DFT results

formula; functional; result
trigonal CaMg2As2(0001)/monoclinic MgGeO3(110) interface; r2SCAN+rVV10 with HSE06 band edges; "valence band lineup (CaMg2As2 measured from MgGeO3) 4.16 eV; conduction band lineup (CaMg2As2 measured from MgGeO3) 1.42 eV"
tetragonal Sr4P2O(110)/cubic Si(111) interface, fit 3; r2SCAN+rVV10 with HSE06 band edges; "valence band lineup (Sr4P2O measured from Si) 0.152 eV; conduction band lineup (Sr4P2O measured from Si) 0.941 eV"